DFT results

Formula	Symmetry	Theory	Result
orthorhombic Ni₂Cu₅Ga	Pbam	DFT-r2SCAN	imaginary dielectric function ε_2 (interband only) at 3 eV 9.3; imaginary dielectric function ε_2 (interband only) at 5 eV 7.4
tetragonal SrAg₂Ge₂	I4/mmm	DFT-r2SCAN	imaginary dielectric function ε_2 (interband only) at 0.5 eV 23; imaginary dielectric function ε_2 (interband only) at 0.75 eV 20; imaginary dielectric function ε_2 (interband only) at 1 eV 15; imaginary dielectric function ε_2 (interband only) at 1.25 eV 10; imaginary dielectric function ε_2 (interband only) at 1.5 eV 8.1; imaginary dielectric function ε_2 (interband only) at 2 eV 7.5
hexagonal IrZnIn₂	P6₃/mmc	DFT-r2SCAN	imaginary dielectric function ε_2 (interband only) at 3 eV 15; imaginary dielectric function ε_2 (interband only) at 5 eV 16
tetragonal Y₂Pd₃CuGa₄	P4̄m2	DFT-r2SCAN	imaginary dielectric function ε_2 (interband only) at 0.5 eV 100; imaginary dielectric function ε_2 (interband only) at 0.75 eV 48; imaginary dielectric function ε_2 (interband only) at 1 eV 29; imaginary dielectric function ε_2 (interband only) at 1.25 eV 18; imaginary dielectric function ε_2 (interband only) at 1.5 eV 14; imaginary dielectric function ε_2 (interband only) at 2 eV 8.5
tetragonal MgRu₂Si₂	I4/mmm	DFT-r2SCAN	imaginary dielectric function ε_2 (interband only) at 3 eV 9.1; imaginary dielectric function ε_2 (interband only) at 5 eV 8.9
KPdSb2	R3m	r2SCAN+rVV10	imaginary dielectric function ε_2 (interband only) at 3 eV 9.8; imaginary dielectric function ε_2 (interband only) at 5 eV 5.6
orthorhombic La₄Ni₃Zn	Pmm2	DFT-r2SCAN	imaginary dielectric function ε_2 (interband only) at 3 eV 12; imaginary dielectric function ε_2 (interband only) at 5 eV 4.7
NiCu2Au	P4/mmm	DFT-r2SCAN	imaginary dielectric function ε_2 (interband only) at 3 eV 8.5; imaginary dielectric function ε_2 (interband only) at 5 eV 6.0
Rb3Ag2PdCl9	P-3m1	r2SCAN+rVV10	imaginary dielectric function ε_2 (interband only) at 3 eV 0.75; imaginary dielectric function ε_2 (interband only) at 5 eV 0.51
HoRhZn	Pnma	DFT-r2SCAN	imaginary dielectric function ε_2 (interband only) at 3 eV 16; imaginary dielectric function ε_2 (interband only) at 5 eV 5.9
MgIn2GaSn2	Ibam	DFT-r2SCAN	imaginary dielectric function ε_2 (interband only) at 3 eV 12; imaginary dielectric function ε_2 (interband only) at 5 eV 2.3
trigonal Sc₃ZrGe₂C₂	P3m1	DFT-r2SCAN	imaginary dielectric function ε_2 (interband only) at 3 eV 10; imaginary dielectric function ε_2 (interband only) at 5 eV 7.9
SrMgRh	P-62m	DFT-r2SCAN	imaginary dielectric function ε_2 (interband only) at 0.5 eV 65; imaginary dielectric function ε_2 (interband only) at 0.75 eV 51; imaginary dielectric function ε_2 (interband only) at 1 eV 34; imaginary dielectric function ε_2 (interband only) at 1.25 eV 35; imaginary dielectric function ε_2 (interband only) at 1.5 eV 23; imaginary dielectric function ε_2 (interband only) at 2 eV 14
tetragonal Ca₂Ni₄CuGe₃	P4̄m2	DFT-r2SCAN	imaginary dielectric function ε_2 (interband only) at 0.5 eV 63; imaginary dielectric function ε_2 (interband only) at 0.75 eV 40; imaginary dielectric function ε_2 (interband only) at 1 eV 29; imaginary dielectric function ε_2 (interband only) at 1.25 eV 20; imaginary dielectric function ε_2 (interband only) at 1.5 eV 16; imaginary dielectric function ε_2 (interband only) at 2 eV 13
V6RuRh	Cmmm	DFT-r2SCAN	imaginary dielectric function ε_2 (interband only) at 0.5 eV 78; imaginary dielectric function ε_2 (interband only) at 0.75 eV 80; imaginary dielectric function ε_2 (interband only) at 1 eV 64; imaginary dielectric function ε_2 (interband only) at 1.25 eV 56; imaginary dielectric function ε_2 (interband only) at 1.5 eV 49; imaginary dielectric function ε_2 (interband only) at 2 eV 30
tetragonal Pd₇AlGe₂	I4/mmm	DFT-r2SCAN	imaginary dielectric function ε_2 (interband only) at 0.5 eV 104; imaginary dielectric function ε_2 (interband only) at 0.75 eV 37; imaginary dielectric function ε_2 (interband only) at 1 eV 29; imaginary dielectric function ε_2 (interband only) at 1.25 eV 31; imaginary dielectric function ε_2 (interband only) at 1.5 eV 32; imaginary dielectric function ε_2 (interband only) at 2 eV 19